Sc3BS6 (Cmc21) by r²SCAN shifted to the HSE06 gap -> zero-frequency electronic refractive index 2.67, electronic part of the relative permittivity (ε_el) 7.15, n(589 nm) 2.90, long-wavelength birefringence 0.075, birefringence Δn at 589 nm 0.107, direct absorption onset at α = 1 μm⁻¹ 2.64 eV
ScY2Na3O6 (C2/m) by r²SCAN shifted to the HSE06 gap -> zero-frequency electronic refractive index 1.81, electronic part of the relative permittivity (ε_el) 3.27, n(589 nm) 1.84, long-wavelength birefringence 0.091, birefringence Δn at 589 nm 0.097, Abbe number V_d 42
CuK3Cs2Sb2 (R-3m) by r²SCAN+rVV10 shifted to the HSE06 gap -> zero-frequency electronic refractive index 2.54, electronic part of the relative permittivity (ε_el) 6.43, n(589 nm) 3.31, long-wavelength birefringence 0.288, birefringence Δn at 589 nm 0.758, direct absorption onset at α = 1 μm⁻¹ 2.16 eV
CoK2Br2F2 (C2/m) by r²SCAN+U shifted to the HSE06 gap -> zero-frequency electronic refractive index 1.65, electronic part of the relative permittivity (ε_el) 2.72, n(589 nm) 1.67, long-wavelength birefringence 0.084, birefringence Δn at 589 nm 0.095, Abbe number V_d 41
V2Cr2OF6 (Fd-3m) by r²SCAN+U shifted to the HSE06 gap -> zero-frequency electronic refractive index 1.77, electronic part of the relative permittivity (ε_el) 3.13, n(589 nm) 1.86, direct absorption onset at α = 1 μm⁻¹ 2.50 eV, theoretical E_onset − E_g 0.34 eV, direct absorption onset at α = 10 μm⁻¹ 3.10 eV
TiCr3La3BaO12 (P2/c) by r²SCAN+U shifted to the HSE06 gap -> zero-frequency electronic refractive index 2.23, electronic part of the relative permittivity (ε_el) 4.98, n(589 nm) 2.30, long-wavelength birefringence 0.022, birefringence Δn at 589 nm 0.027, Abbe number V_d 24
ThB12H12 (Cc) by r²SCAN shifted to the HSE06 gap -> zero-frequency electronic refractive index 2.54, electronic part of the relative permittivity (ε_el) 6.45, n(589 nm) 1.55, long-wavelength birefringence 0.246, birefringence Δn at 589 nm 0.247, direct absorption onset at α = 1 μm⁻¹ 1.06 eV
Ni4Hf3As4 (I-42m) by r²SCAN shifted to the HSE06 gap -> zero-frequency electronic refractive index 4.06, electronic part of the relative permittivity (ε_el) 16.5, n(589 nm) 4.31, long-wavelength birefringence 0.051, birefringence Δn at 589 nm 0.135, direct absorption onset at α = 1 μm⁻¹ 1.21 eV
LiMgN (Pnma) by r²SCAN shifted to the HSE06 gap -> zero-frequency electronic refractive index 2.08, electronic part of the relative permittivity (ε_el) 4.32, n(589 nm) 2.16, long-wavelength birefringence 0.050, birefringence Δn at 589 nm 0.059, Abbe number V_d 18
Mn4Co2CaO12 (P1) by r²SCAN+U+rVV10 shifted to the HSE06 gap -> zero-frequency electronic refractive index 2.32, electronic part of the relative permittivity (ε_el) 5.38, n(589 nm) 2.43, long-wavelength birefringence 0.362, birefringence Δn at 589 nm 0.416, Abbe number V_d 15
ordered W0.5Mo0.5Te1.5Se0.5 (P-6m2) by r²SCAN+rVV10 shifted to the HSE06 gap -> zero-frequency electronic refractive index 3.82, electronic part of the relative permittivity (ε_el) 14.6, n(589 nm) 4.57, long-wavelength birefringence 0.788, birefringence Δn at 589 nm 1.111, direct absorption onset at α = 1 μm⁻¹ 1.40 eV
Tl2LiSbS4 (I-4) by r²SCAN+rVV10 shifted to the HSE06 gap -> zero-frequency electronic refractive index 2.50, electronic part of the relative permittivity (ε_el) 6.23, n(589 nm) 2.71, long-wavelength birefringence 0.146, birefringence Δn at 589 nm 0.196, direct absorption onset at α = 1 μm⁻¹ 2.77 eV